P5Tm (No. 11) was studied in r2SCAN + spin-orbit coupling (remark: The undoped crystal's own electrons and holes change the coefficient by 10 μV/K or more up to 10¹⁹ per cm³ at 600 K and up to 10²⁰ at 900 K, and the second set's often at heavier doping and lower temperature too. Those values, of which some even have their sign reversed, hang on the gap, and on giving electrons and holes the same relaxation time. r2SCAN usually makes a gap too narrow. In the DFT code and without spin-orbit coupling, HSE06 gives these bands a gap of 0.69 eV), where its ratio of electrical conductivity to relaxation time along the highest-conductivity axis at 300 K without doping equals 0.0036 ×10¹⁸ per Ω m s, its ratio of electrical conductivity to relaxation time along the highest-conductivity axis at 600 K without doping equals 0.23 ×10¹⁸ per Ω m s, its ratio of electrical conductivity to relaxation time along the highest-conductivity axis at 900 K without doping equals 1.2 ×10¹⁸ per Ω m s, its second-largest principal value of intrinsic σ/τ at 300 K equals 0.0025 ×10¹⁸ per Ω m s, its second-largest principal value of intrinsic σ/τ at 600 K equals 0.15 ×10¹⁸ per Ω m s and its second-largest principal value of intrinsic σ/τ at 900 K equals 0.74 ×10¹⁸ per Ω m s.
Within r2SCAN, Fe2ScZr (No. 225) is found to have an unscreened plasma frequency of 3.16 eV, a r.m.s. Fermi speed of 2.35 ×10⁵ m/s and an electrical resistivity times electron MFP of 12.7 ×10⁻¹⁶ Ω m².
V7SbO20 (P1) was studied in r2SCAN+rVV10, where its E_f equals -2.35 eV/atom.
Cd2Co5Fe (No. 139) was studied in LDA, where its magnetic moment equals 1.16 μB/atom.